Simulation summary

| compound | symmetry | theory | result |
|---|---|---|---|
| DyCu3Ga2 | P6/mmm | r²SCAN | mean Bader basin volume (Dy) 17.2 Å³; mean Bader basin volume (Cu) 15.3 Å³; mean Bader basin volume (Ga) 15.1 Å³ |
| Rb2SiS4 | C2/m | r2SCAN+rVV10 | mean Bader basin volume (Rb) 28.1 Å³; mean Bader basin volume (Si) 5.8 Å³; mean Bader basin volume (S) 33.1 Å³ |
| O12Te3W | P2 | r²SCAN | mean Bader basin volume (W) 8.9 Å³; mean Bader basin volume (Te) 8.7 Å³; mean Bader basin volume (O) 14.8 Å³ |
| AgPd4W | Pmmm | r²SCAN | mean Bader basin volume (W) 14.1 Å³; mean Bader basin volume (Pd) 15.5 Å³; mean Bader basin volume (Ag) 15.5 Å³ |
| As3Mn4Rh2 | Amm2 | r²SCAN | mean Bader basin volume (Mn) 11.8 Å³; mean Bader basin volume (Rh) 17.1 Å³; mean Bader basin volume (As) 18.5 Å³ |
| IrMgRhTa | F-43m | r²SCAN | mean Bader basin volume (Mg) 4.9 Å³; mean Bader basin volume (Ta) 13.2 Å³; mean Bader basin volume (Rh) 19.6 Å³; mean Bader basin volume (Ir) 23.8 Å³ |
| Al5Pt3Sr2 | Ibam | r²SCAN | mean Bader basin volume (Sr) 17.8 Å³; mean Bader basin volume (Pt) 34.9 Å³; mean Bader basin volume (Al) 11.6 Å³ |
| BaCd2F8Sr | I-4 | r²SCAN | mean Bader basin volume (Ba) 22.9 Å³; mean Bader basin volume (Sr) 16.4 Å³; mean Bader basin volume (Cd) 14.9 Å³; mean Bader basin volume (F) 14.9 Å³ |
| Mn2Si | I4/mmm | r²SCAN | mean Bader basin volume (Mn) 11.5 Å³; mean Bader basin volume (Si) 12.9 Å³ |
| PtRh4Sc5 | P4/mmm | r²SCAN | mean Bader basin volume (Sc) 10.1 Å³; mean Bader basin volume (Rh) 23.2 Å³; mean Bader basin volume (Pt) 24.6 Å³ |
| Fe3O12Te4 | P2_1/c | r2SCAN+U | mean Bader basin volume (Fe) 8.7 Å³; mean Bader basin volume (Te) 16.7 Å³; mean Bader basin volume (O) 13.6 Å³ |
| Al2La3O9Ti | C2/m | r2SCAN+U | mean Bader basin volume (La) 17.2 Å³; mean Bader basin volume (Al) 3.0 Å³; mean Bader basin volume (Ti) 7.2 Å³; mean Bader basin volume (O) 11.7 Å³ |
| CuSe2Ti6 | P-62m | r²SCAN | mean Bader basin volume (Ti) 12.6 Å³; mean Bader basin volume (Cu) 19.9 Å³; mean Bader basin volume (Se) 23.1 Å³ |
| AgLa2Ru | Fm-3m | r²SCAN | mean Bader basin volume (La) 22.4 Å³; mean Bader basin volume (Ru) 29.0 Å³; mean Bader basin volume (Ag) 24.8 Å³ |
| La4SSbSe2 | Imma | r2SCAN+rVV10 | mean Bader basin volume (La) 23.7 Å³; mean Bader basin volume (Sb) 40.9 Å³; mean Bader basin volume (Se) 33.6 Å³; mean Bader basin volume (S) 30.1 Å³ |
| VMn2B4 | Immm | r²SCAN | mean Bader basin volume (V) 7.9 Å³; mean Bader basin volume (Mn) 9.0 Å³; mean Bader basin volume (B) 7.8 Å³ |